With PBE, we obtain for GdPdZn (space group P-62m) a cell volume of 183.2 Å³ and a number of formula units Z of 3.
With PBE+U, we obtain for chalcopyrite AgFeSe₂ a unit cell volume (Z = 4) of 404.6 Å³ and a volume per atom of 25.29 Å³.
With PBEsol, we obtain for Ag₄CaCdN₂I₂ (space group I4/mmm, No. 139) (remark: doubtful) a unit cell volume of 384.6 Å³ and a number of atoms in the cell of 20.
Calculations on Hf₂InN (space group P6₃/mmc, No. 194) with PBEsol yield a volume of the conventional unit cell (Z = 2) of 131.3 Å³ and a volume per atom of 16.42 Å³.
With r2SCAN, we obtain for Sr₂FeNbO₆ (space group C2/m, No. 12) a unit-cell volume of 250.4 Å³ and a number of atoms in the cell of 20.
With PET-OMat-S (machine-learned potential), we obtain for VCrFe₄Pt₁₈ (space group I4/mmm, No. 139) (remark: not the ground state) a cell volume V (48 atoms) of 715.8 Å³ and a volume per atom of 14.91 Å³.
Calculations on AlB2-type MnB₂ with revPBE yield a cell volume V (3 atoms) of 23.40 Å³.
With PET-OMAD-S (machine-learned potential), we obtain for VNb2Mo5 (space group I4/mmm) a unit cell volume (16 atoms) of 248.2 Å³.
Calculations on ZnBe₂Se₃ (space group Cc, No. 9) with HSE06 yield a unit-cell volume (Z = 4) of 453.4 Å³ and a volume per atom of 18.89 Å³.
Calculations on Mg₃SbP (space group C2/m, No. 12) with r2SCAN+rVV10 yield a volume of the conventional unit cell (Z = 4) of 497.4 Å³ and a volume per atom of 24.87 Å³.
Calculations on YRhC (space group P4₂/mmc, No. 131) with r2SCAN+rVV10 yield a volume of the conventional unit cell of 97.76 Å³ and a number of atoms in the cell of 6.
Calculations on hexagonal Li₃Sb with MS2 yield a unit cell volume (Z = 2) of 155.3 Å³ and a volume per atom of 19.42 Å³.
With HSE06, we obtain for BaVN₃ (space group Cmcm, No. 63) a unit cell volume (Z = 4) of 308.4 Å³.
Calculations on ordered Al₀.₇₅In₀.₂₅Sb (space group P-43m, No. 215) with MACE-MPA-0 (machine-learned potential) yield a unit cell volume (8 atoms) of 250.6 Å³.
With HISS, we obtain for ordered CaZn₀.₂₅Hg₀.₇₅As (space group P1, No. 1) a unit cell volume (12 atoms) of 300.5 Å³.
Calculations on La2RhAu (space group R3m) with WC yield a unit cell volume (hexagonal axes, 12 atoms) of 323.0 Å³ and a volume per atom of 26.92 Å³.
With PBEsol, we obtain for Y₅TiZn₆ (space group Immm, No. 71) a cell volume V of 491.0 Å³, a number of atoms in the cell of 24 and a volume per atom of 20.46 Å³.
With PBEsol, we obtain for Tl2Ge2Br3I3 (space group Cm) a cell volume V of 745.1 Å³, a number of atoms in the cell of 20 and a volume per atom of 37.26 Å³.
With HSE06, we obtain for Sr₅Ge₂N₆ (space group C2/c, No. 15) a volume of the unit cell (52 atoms) of 897.5 Å³.
With PBEsol, we obtain for UAsS (space group I4/mmm, No. 139) a unit cell volume (12 atoms) of 228.7 Å³.
With PET-MAD-S 1.6 (machine-learned potential), we obtain for Ga₃BP₄ (space group Amm2, No. 38) a cell volume V of 301.8 Å³ and a number of formula units Z of 2.
Calculations on HgS (space group Pnma, No. 62) with r2SCAN yield a unit cell volume of 207.0 Å³ and a number of atoms in the cell of 8.
With r2SCAN, we obtain for Si5P4 (space group I-4) a cell volume (Z = 2) of 355.3 Å³.
Calculations on Pb₂ZnTcO₆ (space group I4/m, No. 87) with MACE-MPA-0 (machine-learned potential) yield a cell volume (20 atoms) of 260.6 Å³.
With r2SCAN+rVV10, we obtain for CuIn₃Te₅ (space group Cm, No. 8) a unit-cell volume of 1736 Å³, a number of formula units Z of 6 and a volume per atom of 32.15 Å³.
Calculations on Y₃CuSiS₇ (space group P6₃, No. 173) with HSE06 yield a cell volume of 479.3 Å³ and a number of atoms in the cell of 24.
Calculations on Cs₂TcF₆ (space group P-3m1, No. 164) with MACE-MPA-0 (machine-learned potential) yield a unit cell volume (Z = 1) of 183.7 Å³.
With PET-OMAD-S (machine-learned potential), we obtain for Ba₂SrIn₂As₄ (space group C2/m, No. 12) a unit-cell volume (18 atoms) of 526.4 Å³.
With PBEsol, we obtain for TaZrN (space group P4/nmm, No. 129) a unit cell volume of 86.81 Å³ and a number of formula units Z of 2.
With PBEsol+SOC, we obtain for Pb₄P₂IBr (space group P2/m, No. 10) a cell volume V of 234.5 Å³, a number of formula units Z of 1 and a volume per atom of 29.31 Å³.
With MACE-MPA-0 (machine-learned potential), we obtain for Fe5Co4Pd (space group P4/m) a unit cell volume (Z = 1) of 121.4 Å³ and a volume per atom of 12.14 Å³.
With MACE-MPA-0 (machine-learned potential), we obtain for CdZnTe₂ (space group P3m1, No. 156) a conventional cell volume of 133.0 Å³ and a number of formula units Z of 1.